Within r2SCAN+rVV10, C18H6Br2N2O2 in P21/c, No. 14 is found to have an energy above the convex hull of 332 meV per atom, a cohesive energy of 5.69 eV/atom and a crystal density of 2.13 g/cc. An oxygen interstitial (O_i) in LuY3O6 in C2, No. 5 was studied in r2SCAN with HSE06 band edges, where its no-phonon line energy for electron trapping by the defect in charge state 0 equals 3.48 eV. P-type carriers in Sr3Ga3SbSi2O14 in P321, No. 150 was studied in r2SCAN + spin-orbit coupling (remark: The holes are so heavy that they may hop rather than move in bands, which the calculation assumes), where its thermopower at room temperature for a doping level of 1e+18 cm⁻³ equals 779 uV/K, its thermopower at room temperature for a doping level of 1e+19 cm⁻³ equals 581 uV/K, its thermopower at room temperature for a doping level of 1e+20 cm⁻³ equals 383 uV/K and its thermopower at room temperature for a doping level of 1e+21 cm⁻³ equals 189 uV/K. Ta8Nb in I4/mmm was studied in r2SCAN, where its ρλ along the worst axis equals 5.21 ×10⁻¹⁶ Ω m².